| formula | symmetry | theory | r²SCANh bandgap Eg [eV] | offset of the lowest direct bandgap above the fundamental bandgap with the r2SCANh hybrid functional [eV] |
|---|---|---|---|---|
| Co₃O₄ | No. 227 | r2SCANh | 2.64 | 0.06 |
| inverse trirutile Cr2WO6 | P42/mnm | r2SCANh | 2.35 | 0.24 |